Formula; Symmetry; Functional; Result
HfPtGe₂; Pmn2₁, no. 31; PBEsol; volume of the unit cell (Z = 2) 140.3 Å³
Sr₂P; Pnnm, no. 58; HSE12s; "volume of the unit cell 234.4 Å³; number of formula units Z 2"
Sn₂ZnO₃; Cmme, no. 67; LDA; volume of the unit cell (24 atoms) 404.2 Å³
Cu₂ClI; P3m1, no. 156; GFN1-xTB (tight binding); "volume of the unit cell 101.3 Å³; number of formula units Z 1"
dhcp Pd; P63/mmc; GFN1-xTB (tight binding); volume of the unit cell (4 atoms) 63.37 Å³
Ta₄CN₃; Pm, no. 6; HSE06; volume of the unit cell (8 atoms) 94.05 Å³
MgZnGeO₄; Imma, no. 74; SevenNet-0 (machine-learned potential); volume of the unit cell (28 atoms) 296.3 Å³
BaIn2RuO6; R3; r²SCAN; volume of the unit cell (hexagonal axes, 240 atoms) 3187 Å³
LaBiO2; Cccm; r²SCAN; volume of the unit cell (96 atoms) 2048 Å³
Hf2N2Te; Immm; HSE06; volume of the unit cell (10 atoms) 188.8 Å³
NaCuMg28Al2O32; Cmmm; r2SCANh; "volume of the unit cell 1180 Å³; number of formula units Z 2"
Sc2SbTe; R-3m; r²SCAN; volume of the unit cell (hexagonal axes, 12 atoms) 306.6 Å³
Y₃Se₂; R-3c, no. 167; PET-OMat-S (machine-learned potential); "volume of the unit cell (hexagonal axes) 821.5 Å³; number of formula units Z 6"
GaAsP₂Te₆; R3, no. 146; vdW-DF-cx; "volume of the unit cell (hexagonal axes) 871.8 Å³; number of atoms in the cell 30; volume per atom 29.06 Å³"
CdV₂GeO₆; R3, no. 146; PBE; "volume of the unit cell (hexagonal axes) 366.8 Å³; number of formula units Z 3"
hcp aluminum; -; PBE; "volume of the unit cell 33.26 Å³; number of atoms in the cell 2"
Mo₃B₂; P4/mbm, no. 127; r²SCAN; "volume of the unit cell (Z = 2) 113.7 Å³; volume per atom 11.37 Å³"
BaCa2O3; Pnma; r²SCAN; "volume of the unit cell 494.6 Å³; number of atoms in the cell 24"
Cs₂LiCeCl₆; Fm-3m, no. 225; r2SCAN+U; "volume of the unit cell 1221 Å³; number of formula units Z 4"
CuAu-ordered InGaP₂; -; PBE; "volume of the unit cell 94.16 Å³; number of atoms in the cell 4"
C₄H₄N₆S₂; C2/c, no. 15; HSE06+D3(BJ); "volume of the unit cell 750.3 Å³; number of formula units Z 4"
Ca₃Zr₄V(AsO₄)₈; Fmm2, no. 42; B3LYP; "volume of the unit cell 2398 Å³; number of atoms in the cell 192"
CsH₂I; Pmmn, no. 59; r²SCAN; "volume of the unit cell 253.7 Å³; number of formula units Z 2"
Pb₃SnHgS₅; R3m, no. 160; OFR2; volume of the unit cell (hexagonal axes, Z = 3) 730.0 Å³